We ran r²SCAN on PdGaSn3 (C2/m) and found that its V/N is 23.2 Å³/atom.

When In3VO7 (Cmcm) is calculated with r2SCAN+U, the V/N is 12.0 Å³/atom.

When Se3Sn2Te (P3m1) is calculated with r2SCAN+rVV10, the V/N is 27.1 Å³/atom.

We ran MS-PBEl on Ag3AlGa2O6 (C2/m) and found that its V/N is 11.9 Å³/atom.

When Cu2S2SiTe2Zn (C2) is calculated with PET-MAD-S 1.6 (machine-learned potential), the V/N is 21.9 Å³/atom.

When Zr5Ge2Te2 (Cmce) is calculated with r²SCAN, the V/N is 21.4 Å³/atom.

We ran r2SCAN+rVV10 on InSb2ScTe6 (R3m) and found that its V/N is 31.8 Å³/atom.

When L12 CuNi3 is calculated with r²SCAN, the V/N is 10.7 Å³/atom.

When CaLa3Mn4O12 (Pm) is calculated with r2SCAN+U, the V/N is 11.7 Å³/atom.

When AsTaY (I4/mmm) is calculated with r²SCAN, the V/N is 20.4 Å³/atom.

We ran r²SCAN on Lu2S2Te (P-3m1) and found that its V/N is 25.2 Å³/atom.

We ran r2SCAN+U on triplite-type Co2FO4P and found that its V/N is 11.1 Å³/atom.